Calculated properties

1. Ir2MoTa (#123): DFT (r2SCAN) electron occupation of the 5d subshell per tantalum atom 3.9, Ta 5d-band center vs. E_F (occupied states) -2.95 eV, electron occupation of the 4d subshell per molybdenum atom 5.2, Mo 4d-band center vs. E_F (occupied states) -2.70 eV, electron occupation of the 5d subshell per iridium atom 7.9, Ir 5d-band center vs. E_F (occupied states) -3.33 eV
2. thortveitite-type cadmium diarsenate (#12): DFT (r2SCAN) electron occupation of the 2p subshell per oxygen atom 5.1, occupied O 2p band center relative to the valence band maximum -2.46 eV
3. anti-Ruddlesden-Popper Sr4P2O: r2SCAN+rVV10 electron occupation of the 3p subshell per phosphorus atom 4.9, occupied P 3p band center relative to the valence band maximum -0.94 eV, electron occupation of the 2p subshell per oxygen atom 5.4, occupied O 2p band center relative to the valence band maximum -3.08 eV
4. La4PtPS2 (P2/m): r2SCAN+rVV10 electron occupation of the 3p subshell per phosphorus atom 3.8, P 3p-band center vs. E_F (occupied states) -2.39 eV, electron occupation of the 3p subshell per sulfur atom 4.5, S 3p-band center vs. E_F (occupied states) -4.28 eV
5. gamma-In4Ag9: DFT (r2SCAN) electron occupation of the 4d subshell per silver atom 9.8, Ag 4d-band center vs. E_F (occupied states) -5.16 eV, electron occupation of the 5s subshell per indium atom 1.4, In 5s-band center vs. E_F (occupied states) -5.82 eV, electron occupation of the 5p subshell per indium atom 2.5, In 5p-band center vs. E_F (occupied states) -3.25 eV
6. RbVO2(SO4)·3H2O (#4): DFT (r2SCAN) electron occupation of the 3p subshell per sulfur atom 1.2, occupied S 3p band center relative to the valence band maximum -5.94 eV, electron occupation of the 2p subshell per oxygen atom 4.9, occupied O 2p band center relative to the valence band maximum -2.65 eV
7. CsTi3O(PO4)(P2O7)2 (Cm): DFT (r2SCAN) electron occupation of the 5p subshell per cesium atom 6.0, occupied Cs 5p band center relative to the valence band maximum -5.78 eV, electron occupation of the 3d subshell per titanium atom 1.9, occupied Ti 3d band center relative to the valence band maximum -3.61 eV, electron occupation of the 3p subshell per phosphorus atom 1.1, occupied P 3p band center relative to the valence band maximum -5.23 eV
8. Zr2PtGa2 (P4/mbm): DFT (r2SCAN) electron occupation of the 4p subshell per gallium atom 2.4, Ga 4p-band center vs. E_F (occupied states) -2.98 eV
9. Sn2RbCs2I7 (#139): r2SCAN+rVV10 electron occupation of the 5p subshell per cesium atom 6.0, occupied Cs 5p band center relative to the valence band maximum -9.10 eV, electron occupation of the 4p subshell per rubidium atom 6.0, occupied Rb 4p band center relative to the valence band maximum -12.07 eV, electron occupation of the 5s subshell per tin atom 1.9, occupied Sn 5s band center relative to the valence band maximum -6.26 eV
10. Al5Pd2Mg (#71): DFT (r2SCAN) electron occupation of the 4d subshell per palladium atom 9.4, Pd 4d-band center vs. E_F (occupied states) -4.38 eV, electron occupation of the 3p subshell per aluminum atom 2.3, Al 3p-band center vs. E_F (occupied states) -3.82 eV
11. BiRhSc (#216): DFT (r2SCAN) electron occupation of the 6p subshell per bismuth atom 3.6, Bi 6p-band center vs. E_F (occupied states) -2.92 eV
12. CuGeTe4 (#12): r2SCAN+rVV10 electron occupation of the 3d subshell per copper atom 9.7, Cu 3d-band center vs. E_F (occupied states) -3.23 eV, electron occupation of the 4s subshell per germanium atom 1.6, Ge 4s-band center vs. E_F (occupied states) -8.30 eV, electron occupation of the 4p subshell per germanium atom 2.5, electron occupation of the 5s subshell per tellurium atom 1.9
13. Y8CP3Te4 (#166): r2SCAN+rVV10 electron occupation of the 4d subshell per yttrium atom 2.0, electron occupation of the 2p subshell per carbon atom 3.4, C 2p-band center vs. E_F (occupied states) -2.20 eV, electron occupation of the 3p subshell per phosphorus atom 4.0, P 3p-band center vs. E_F (occupied states) -3.26 eV, electron occupation of the 5s subshell per tellurium atom 1.6
14. Ca2ZnAs2 (Ibam): DFT (r2SCAN) electron occupation of the 3d subshell per zinc atom 10, occupied Zn 3d band center relative to the valence band maximum -7.50 eV, electron occupation of the 4s subshell per arsenic atom 1.8, occupied As 4s band center relative to the valence band maximum -10.46 eV, electron occupation of the 4p subshell per arsenic atom 4.9, occupied As 4p band center relative to the valence band maximum -2.11 eV
15. C16H14N4O2 (#2): r2SCAN+rVV10 electron occupation of the 2p subshell per nitrogen atom 3.4, occupied N 2p band center relative to the valence band maximum -4.71 eV
16. TlUBr4 (C2/c): r2SCAN+U electron occupation of the 6s subshell per thallium atom 2.0, occupied Tl 6s band center relative to the valence band maximum -4.68 eV, electron occupation of the 6p subshell per thallium atom 0.7, electron occupation of the 6d subshell per uranium atom 2.0, electron occupation of the 5f subshell per uranium atom 3.0, occupied U 5f band center relative to the valence band maximum -0.68 eV
17. NpRb3F7 (#8): r2SCAN+U electron occupation of the 2p subshell per fluorine atom 5.6, occupied F 2p band center relative to the valence band maximum -3.22 eV
18. Fe3Ni (Fm-3m): DFT (r2SCAN) electron occupation of the 3d subshell per iron atom 6.7, Fe 3d-band center vs. E_F (occupied states) -2.99 eV, electron occupation of the 3d subshell per nickel atom 8.7, Ni 3d-band center vs. E_F (occupied states) -3.21 eV
19. Nb6Ta3Ti (#11): DFT (r2SCAN) electron occupation of the 3d subshell per titanium atom 2.8, Ti 3d-band center vs. E_F (occupied states) -1.14 eV, electron occupation of the 5d subshell per tantalum atom 3.9, Ta 5d-band center vs. E_F (occupied states) -1.68 eV, electron occupation of the 4d subshell per niobium atom 4.3, Nb 4d-band center vs. E_F (occupied states) -1.65 eV
20. Sm2PmRb3S6 (#12): r2SCAN+rVV10 electron occupation of the 4p subshell per rubidium atom 6.0, occupied Rb 4p band center relative to the valence band maximum -9.99 eV, electron occupation of the 5d subshell per promethium atom 1.8, electron occupation of the 5d subshell per samarium atom 1.8, electron occupation of the 3p subshell per sulfur atom 4.9, occupied S 3p band center relative to the valence band maximum -1.28 eV
21. half-Heusler PtLuSb: DFT (r2SCAN) electron occupation of the 5d subshell per lutetium atom 2.2, occupied Lu 5d band center relative to the valence band maximum -3.45 eV, electron occupation of the 4f subshell per lutetium atom 14, occupied Lu 4f band center relative to the valence band maximum -5.21 eV, electron occupation of the 5d subshell per platinum atom 9.0, occupied Pt 5d band center relative to the valence band maximum -4.18 eV
22. GaIrCoFe (#216): DFT (r2SCAN) electron occupation of the 3d subshell per iron atom 6.5, Fe 3d-band center vs. E_F (occupied states) -3.77 eV, electron occupation of the 3d subshell per cobalt atom 7.8, Co 3d-band center vs. E_F (occupied states) -2.32 eV, electron occupation of the 5d subshell per iridium atom 8.1, Ir 5d-band center vs. E_F (occupied states) -3.44 eV
23. Y6Zn23 (Fm-3m): DFT (r2SCAN) electron occupation of the 4d subshell per yttrium atom 2.8, Y 4d-band center vs. E_F (occupied states) -1.98 eV, electron occupation of the 3d subshell per zinc atom 10, Zn 3d-band center vs. E_F (occupied states) -7.66 eV
24. PdBaF5 (#2): DFT (r2SCAN) electron occupation of the 5p subshell per barium atom 6.0, occupied Ba 5p band center relative to the valence band maximum -10.72 eV, electron occupation of the 4d subshell per palladium atom 8.0, occupied Pd 4d band center relative to the valence band maximum -2.86 eV, electron occupation of the 2p subshell per fluorine atom 5.6, occupied F 2p band center relative to the valence band maximum -3.86 eV